Calculated properties

crystal, space group, case, theory, remark, result
γ0-lithium magnesium orthosilicate, -, at a temperature of 600 K, DFT-r2SCAN, -, ω at 50% κph accumulation (100 nm grains) 99 cm⁻¹; ω at 90% κph accumulation (100 nm grains) 237 cm⁻¹
TaC(100) deposited on TiW(100) [bcc (100)], -, -, r2SCAN+rVV10, -, work of separation per unit area 5.20 J m⁻²; d_min (film–substrate) 2.05 Å; work function difference (film minus the substrate) -0.226 eV
rhombohedral Ca2TeI2, R-3m, -, AK13, -, "relative permittivity εr (electronic contribution, averaged over directions) 3.860; polarization-averaged long-wavelength refractive index 1.965; birefringence n∥ − n⊥ relative to the optic axis -0.104"
Sr16Y7Bi8MnO48, P-1, -, r2SCANh, -, crystallographic density Dx 6.46 g/cc; E_hull (compound itself excluded from the hull) 17 meV atom⁻¹
monoclinic Ti5VC3(001) surface, C2/m, -, DFT-r2SCAN, -, electron work function 4.2 eV
hexagonal lanthanum fluoroselenide, P-6m2, -, r2SCAN+SOC, -, thermoelectric power of the undoped crystal at 900 K -412 μV K⁻¹
rhombohedral Mg2GaCr3S8, R-3m, -, DFT-HSE06, -, "mean free path above which phonons carry half of the heat at 300 K (Boltzmann transport, HSE06) 128.1 nm; fraction of the scattering of heat-carrying phonons arising from four-phonon (4ph) processes in an HSE06 Boltzmann transport calculation at 300 K 4.6 %"
trigonal ZrTiSnS6, P3m1, -, DFT (LDA), doubtful: it includes the strain energy of another functional's geometry, heat of formation -1.2 eV per atom
orthorhombic GaSeF, Pnnm, "two-dimensional (2D) nanosheet, 1 monolayer", r2SCAN+D3(BJ), -, surface electron affinity 4.3 eV
triclinic BaCaAs2O7, P-1, electrons in the conduction band, r2SCAN+SOC, -, maximum PF/τ at 300 K 2.9 ×10¹⁰ W/(m K² s); maximum PF/τ at 600 K 7.9 ×10¹⁰ W/(m K² s); maximum PF/τ at 900 K 14 ×10¹⁰ W/(m K² s)
Ti2SnO6, Ima2, -, rigid-ion Morse (force field), -, lowest Γ-point phonon frequency excluding acoustic modes (imaginary reported as negative) 19.32 cm⁻¹
AgTeAt, C2/m, -, r2SCAN+rVV10, -, energy offset between the first and second valence bands 0.02 eV
HfRu3Ga2, P-3m1, -, DFT-r2SCAN, -, EFG Vzz (Hf) 4.49 ×10²¹ V/m²; quadrupole asymmetry parameter for hafnium 0.00; magnitude of CQ(Hf) 366 MHz; highest-frequency Hf NQR line 78.3 MHz; EFG Vzz (Ga) -0.09 ×10²¹ V/m²; quadrupole asymmetry parameter for gallium 0.00
KYHgS3, Cmcm, -, r2SCAN+rVV10, -, "mh* along b 0.63 m_e; a-axis hole mass mh,a 1.8 m_e; mh* along c 2.4 m_e"
orthorhombic CrSI, Pmmn, -, r2SCAN+rVV10, -, intralayer electron effective mass 0.52 m_e; electron density-of-states effective mass 2.6 m_e; conduction-band effective DOS at 300 K 1.1e+20 cm^-3; energy offset of the next same-spin conduction band 0.00 eV; exchange splitting between the conduction band minima of the two spin channels 1.06 eV; hole mass 1.5 m_e
orthorhombic Dy2B4C, Immm, -, r2SCAN+SOC, "The undoped crystal's own electrons and holes change the coefficient by 10 μV/K or more up to 10²¹ per cm³ at 300 K, up to 10²¹ at 600 K and up to 10²¹ at 900 K, and the second set's often at heavier doping and lower temperature too. Those values, of which some even have their sign reversed, hang on the overlap, and on giving electrons and holes the same relaxation time. r2SCAN can close a real gap", thermoelectric power of the undoped crystal at 300 K -4 μV K⁻¹; thermoelectric power of the undoped crystal at 600 K -7 μV K⁻¹; thermoelectric power of the undoped crystal at 900 K -9 μV K⁻¹
tetragonal FeGeSbO6, P4_2nm, -, r2SCAN+U, -, bulk modulus B0 223 GPa
NiTa2NbN4, Pnnm, -, DFT-r2SCAN, -, G 150 GPa; E 388 GPa
orthorhombic Sc2NiAl, Pmm2, -, DFT-PBEsol, -, lowest Γ-point phonon frequency excluding acoustic modes (imaginary reported as negative) 87.06 cm⁻¹
tetragonal LuScCu2O2Se2, P4mm, under uniaxial strain of -1.5% in the [110] direction, DFT-HSE06, -, computed Eg 2.3 eV
tetragonal MgNb3Ru4, I4/mmm, -, DFT-r2SCAN, -, ε2 at 3 eV excluding the intraband (Drude) term 29; ε2 at 5 eV excluding the intraband (Drude) term 13
monoclinic TiVWFe7Co2, Cm, -, PET-OMat-S (machine-learned potential), -, V/N 11 Å^3/atom
tetragonal Co2HfSi2, I4/mmm, (110) in-plane biaxial strain of -1%, DFT-r2SCAN, without LO-TO splitting, ω_max(Γ) 553 cm⁻¹
rhombohedral Rb4Bi3UTe8, R-3m, -, r2SCAN+rVV10, -, bandgap calculated with spin–orbit coupling (SOC) 0.00 eV
KLaP4O12, P21, at 300 K, DFT-r2SCAN, -, cubic force at classical thermal amplitudes (% of harmonic) 13
A15 V3Au, Pm-3n, "Li substituting for Au, 1 in 8", DFT-PBEsol, -, electronic density of states near the Fermi level (within about 0.4 eV) 1.329 states/eV per atom
Pr2Ta2O7Cl2, C2/m, -, DFT-r2SCAN, -, distance between the nearest tantalum and oxygen atoms 1.91 Å; distance between the nearest praseodymium and oxygen atoms 2.44 Å; distance between the nearest praseodymium and chlorine atoms 2.88 Å
rock-salt SrTe, Fm-3m, -, r2SCANh, -, heat of formation -2.1 eV per atom
a-(ZnO)0.758(In2O3)0.242, -, -, DFT-r2SCAN, a learned potential made the glass, εs 14.534
orthorhombic Ti2AuIn, Pmmn, -, DFT-r2SCAN, -, Ti 3d orbital occupancy per atom 2.9; occupied Ti 3d band center relative to the Fermi level -1.63 eV; Au 5d orbital occupancy per atom 9.5; occupied Au 5d band center relative to the Fermi level -5.30 eV; In 5s orbital occupancy per atom 1.3; occupied In 5s band center relative to the Fermi level -6.37 eV
hexagonal Ni2SbTe, P-6m2, -, DFT-r2SCAN, -, transport spin polarization (negative if minority spins dominate) 0.00 %; minimum plasma frequency over all directions 5.15 eV; intraband plasma frequency maximised over crystal directions 5.54 eV; electron mean free path–resistivity product λρ_0 10.4 10⁻¹⁶ Ω m²; resistivity–mean free path product along the most favorable axis 10.0 10⁻¹⁶ Ω m²; (ρλ)_max (worst axis) 11.2 10⁻¹⁶ Ω m²
BaV(AsO4)2, C2/m, -, r2SCAN+U, -, electron mass parallel to the a-axis 5.2 m_e; b-axis electron effective mass 9.1 m_e; electron effective mass perpendicular to the ab plane 48 m_e